{"compound": "C20H20Cu5N6O14", "space_group": "P-1, #2", "method": "r2SCAN+rVV10", "elastic tensor component C44 [GPa]": 7.9, "elastic tensor component C55 [GPa]": 12.8, "elastic tensor component C66 [GPa]": 22.6, "elastic tensor component C14 [GPa]": -0.7, "elastic tensor component C15 [GPa]": 5.0, "elastic tensor component C16 [GPa]": 18.9}